Computed values

1. monoclinic C$_{13}$H$_{12}$N$_{4}$O$_{2}$ (P2$_{1}$/m, #11): r2SCAN+rVV10 electron mass (at 22° from [101]) 1.2 m_e, electron mass (along b) 2.5 m_e, electron mass (at 3° from [10−1]) 3.0 m_e
2. IrAt3 (C2/m): r2SCAN+rVV10 electron mass (at 15° from [101]) 0.37 m_e, electron mass (at 14° from [10−1]) 1.0 m_e, electron mass (along b) 1.2 m_e
3. NaScPuBr6 (P-31c): r2SCAN+rVV10 electron mass (in the ab plane) 2.6 m_e
4. monoclinic cesium gallium oxide Cs$_{3}$GaO$_{3}$ (C2/m, #12): r²SCAN electron mass (along [10−1]) 0.54 m_e, electron mass (across that direction) 0.39 m_e
5. trigonal lithium magnesium aluminum hydride LiMgAlH$_{6}$ (P321, #150): r²SCAN electron mass (in the ab plane) 0.56 m_e, electron mass (along c) 0.28 m_e
6. MgCr5S8 (I-4m2): r²SCAN electron mass (in the ab plane) 2.9 m_e, electron mass (along c) 0.89 m_e
7. triclinic C$_{12}$H$_{13}$Cl$_{3}$N$_{4}$O (P$\bar{1}$, #2): r2SCAN+rVV10 electron mass (at 3° from a) 2.5 m_e, electron mass (at 12° from b) 23 m_e
8. Na3MoCl6 (P-31c): r2SCAN+U+rVV10 electron mass (in the ab plane) 8.0 m_e, electron mass (along c) 2.3 m_e
9. orthorhombic mercury beryllium sulfide HgBeS$_{2}$ (Pna2$_{1}$, #33): r²SCAN electron mass (along c) 0.23 m_e, electron mass (along b) 0.24 m_e, electron mass (along a) 0.36 m_e
10. orthorhombic potassium cerium uranium sulfide KCeUS$_{4}$ (Imma, #74): r2SCAN+rVV10 electron mass (along c) 4.0 m_e, electron mass (along a) 4.3 m_e, electron mass (along b) 4.7 m_e
11. monoclinic barium platinum arsenide BaPt$_{4}$As$_{6}$ (C2/c, #15): r²SCAN electron mass (at 13° from the normal to the ab plane) 0.16 m_e, electron mass (along b) 0.38 m_e, electron mass (at 13° from a) 0.69 m_e
12. Sm2(CN2)NCl (Cmmm): r²SCAN electron mass (along b) 0.69 m_e, electron mass (along c) 0.82 m_e, electron mass (along a) 0.85 m_e
13. monoclinic C$_{14}$H$_{15}$FeNO$_{2}$ (P2$_{1}$, #4): r2SCAN+rVV10 electron mass (along b) 4.1 m_e, electron mass (at 2° from c) 8.3 m_e
14. monoclinic strontium silver copper fluoride SrAg$_{2}$CuF$_{6}$ (P2$_{1}$/c, #14): r²SCAN electron mass (along b) 7.8 m_e, electron mass (along a) 9.8 m_e
15. monoclinic C$_{4}$H$_{10}$BrNO (P2$_{1}$/c, #14): r2SCAN+rVV10 electron mass (at 5° from c) 0.67 m_e, electron mass (along b) 0.98 m_e, electron mass (at 5° from the normal to the bc plane) 7.5 m_e